Calculated properties

Q: What does DFT (r2SCAN) give for the Mg-Pd-Ga-Al compound Mg3PdGa2Al3 (space group P-62m, no. 189)?
A: The conventional cell volume is 158.9 Å³ and the number of formula units Z is 1.

Q: What does HSE06+D3 give for cubic rubidium tetrahydroborate (space group F-43m, no. 216)?
A: The conventional cell volume is 315.8 Å³ and the number of formula units Z is 4.

Q: What does mBEEF give for PbCdSSe (space group P-6m2, no. 187)?
A: The conventional cell volume (8 atoms) is 201.6 Å³ and the volume per atom is 25.19 Å³.

Task: estimate the revPBE+D3(BJ) result for PbSnPBi (space group R3m, no. 160).
Answer: conventional cell volume (hexagonal axes) 444.7 Å³ and number of atoms in the cell 12